Computed values

We ran r2SCAN on a (210)-oriented cubic ScHf$_{3}$N$_{4}$ surface (Pm-3m, No. 221) (outermost layer half a plane of Hf$_{2}$N$_{2}$, subsurface ScHfN$_{2}$) and found that its work function Φ is 2.52 eV.
We ran r2SCAN on a (191)-oriented orthorhombic Pt$_{8}$Al surface (Cmmm, No. 65) and found that its work function Φ is 5.54 eV.
When a (001)-oriented tetragonal La$_{2}$PdGa$_{7}$ surface (P4mm, No. 99) (outermost layer Ga, subsurface 2 Ga) is calculated with r2SCAN, the work function Φ is 4.46 eV.
We ran r2SCAN on a (311)-oriented cubic GaCr$_{4}$S$_{8}$ surface (F-43m, No. 216) (outermost layer Cr, subsurface 2 S (out of 3 S) and Cr) and found that its work function Φ is 4.92 eV.
We ran r2SCAN on a (110)-oriented tetragonal SrCo$_{4}$B$_{4}$ surface (P4$_{2}$/n, No. 86) and found that its work function Φ is 2.54 eV.
When the (11-20) surface of YCu3P2 (P-3m1) (7.9 Å film) is calculated with r2SCAN, the work function Φ is 3.71 eV.
When a (0001)-oriented hexagonal Pt$_{3}$In$_{2}$ surface (P6$_{3}$/mmc, No. 194) (outermost layer In, subsurface 3 Pt) is calculated with r2SCAN, the work function Φ is 4.78 eV.
When a (100)-oriented orthorhombic UBN surface (Cmcm, No. 63) (3.5 Å film) is calculated with r2SCAN+SOC, the work function Φ is 3.22 eV.
When the (010) surface of YC (C2/m) (7.0 Å film) is calculated with HSE06, the work function Φ is 3.15 eV.
We ran r2SCAN+rVV10 on a (110)-oriented cubic TiPdNiSn surface (F-43m, No. 216) (11.0 Å film) and found that its work function Φ is 4.53 eV.
We ran LDA on the (10-10) surface of La6In2Al (P-62m) (21.9 Å film) and found that its work function Φ is 2.95 eV.
When a (110)-oriented cubic Ta$_{3}$Ru surface (Fm-3m, No. 225) (9.0 Å film) is calculated with PBEsol, the work function Φ is 4.67 eV.